Computed values

MgAuGa (P-62m) by r2SCAN => energy above hull 0.0 meV/atom, cohesive energy 3.10 eV/atom, states at Fermi level 0.27 per eV per atom, unenhanced Sommerfeld coefficient 1.89 mJ/(mol K²), density 9.11 g/cm³, formation energy with spin-orbit coupling -0.468 eV/atom
VCr2Ru5 (Fmm2) by r2SCAN => energy above hull 86 meV/atom, cohesive energy 5.40 eV/atom, states at Fermi level 0.92 per eV per atom, unenhanced Sommerfeld coefficient 17.36 mJ/(mol K²), density 10.28 g/cm³
LaRhTe (P3m1) by r2SCAN => energy above hull 18 meV/atom, cohesive energy 5.16 eV/atom, states at Fermi level 0.26 per eV per atom, unenhanced Sommerfeld coefficient 1.83 mJ/(mol K²), density 8.31 g/cm³, formation energy with spin-orbit coupling -1.270 eV/atom
MnFe4Co6Si (Immm) by a learned potential, quasi-harmonic to first order, at constant pressure, without any electrons' part, on a structure that the potential relaxed and DFT didn't => heat capacity at constant pressure at 300 K by a learned potential 274 J/(mol K)
Ti4Au2Zn5 (P2/m) by r2SCAN => energy above hull 99 meV/atom, cohesive energy 3.25 eV/atom, states at Fermi level 0.58 per eV per atom, unenhanced Sommerfeld coefficient 15.1 mJ/(mol K²), density 8.59 g/cm³, formation energy with spin-orbit coupling -0.271 eV/atom
ZrPdCuAl (F-43m) by r2SCAN => energy above hull 14 meV/atom, cohesive energy 4.94 eV/atom, states at Fermi level 0.36 per eV per atom, unenhanced Sommerfeld coefficient 3.44 mJ/(mol K²), density 7.57 g/cm³
Nb7In (Cmmm), pressure: 3 GPa by PBEsol+DMFT => electronic heat capacity coefficient γ 14.960 mJ/(mol K²)
Ag3GeO4 (P-1), element: Ag by r²SCAN, harmonic, at constant volume => harmonic heat capacity at 298 K by r2SCAN 161.6 J/(mol K)